DFT results

With r²SCAN+rVV10, we obtain for Na2CaHgSb2 in Pmc21 a single-crystal elastic constant C44 of 19.1 GPa, a single-crystal elastic constant C55 of 20.4 GPa and a single-crystal elastic constant C66 of 12.1 GPa.

With r2SCAN, we obtain for FeCoRh2 in P4/mmm a real part of the dielectric function at 633 nm of -0.14 and an imaginary part of the dielectric function at 633 nm of 24.

With r2SCAN, we obtain for PtIrB2 in Pmma, #51 a ρ_calc of 13.77 g/cc, a decomposition energy ΔEd (compound minus competing phases) of 156 meV atom⁻¹, a crystal binding energy relative to isolated atoms of 6.38 eV/atom and a total density of states (TDOS) at EF of 0.24 per eV per atom.

Calculations on Al2Zn3Ag4 in P-1, #2 with r2SCAN yield a formation enthalpy of -0.04 eV/atom.

With r2SCAN, we obtain for InZn2SbO6 in R3, #146 (remark: signs depend on the cell's orientation) a SHG coefficient d11 of 1.56 pm/V, a SHG coefficient d31 of 1.40 pm/V, a SHG coefficient d22 of 0.51 pm/V and a SHG coefficient d33 of -0.45 pm/V.

Calculations on Ti2S3 in C2/m, #12 with r2SCAN yield a minimum Ti–S interatomic distance of 2.40 Å.

With PBE0, we obtain for the La–Al complex (La_Zr–Al_Zr) in ordered Hf0.5Zr0.5O2 in Pc, #7 (chemically ordered alloy) an Eb for Al_Zr (q = -1) + La_Zr (q = -1) → (Al_Zr-La_Zr) (q = -2) (energy cost of separating the pair) of 0.16 eV.

Calculations on CuRbHF6 in P1, #1 with r2SCAN yield a magnetization M of 0.00 μ_B/atom.